Compound & Space group & System & Functional & Result \\
\hline
Mn3Ni2RhP3 & Amm2, no. 38 & (010)-oriented surface, outermost layer Mn, subsurface P & r²SCAN & moment within spheres of topmost atoms (Mn) 3.87 μB \\
iron monoboride & I4_1/amd, no. 141 & (101)-oriented surface, outermost layer Fe, subsurface B and Fe & r²SCAN & moment within spheres of topmost atoms (Fe) 2.29 μB \\
Mn3Sn2 & Pnma & (101) surface, ending in Sn over 2 Mn & r²SCAN & moment within spheres of topmost atoms (Mn) 4.12 μB \\
Cu2Ru3O8 & C2/m, no. 12 & (42-1)-oriented surface, outermost layer Cu, subsurface Ru3O8 & r²SCAN & moment within spheres of topmost atoms (Cu) 0.02 μB; moment within spheres of topmost atoms (Ru) 0.65 μB \\